DFT results

Sc3Au2Ga4 (C2/m, No. 12) by DFT-r2SCAN => unscreened plasma energy of free electrons 3.18 eV, least unscreened plasma energy over polarisations 2.63 eV, lowest plasmon 13.42 eV, sunlight absorbed by an opaque piece 44 %, daylight through a 10 nm film 24 %, width of hyperbolic range 0.00 eV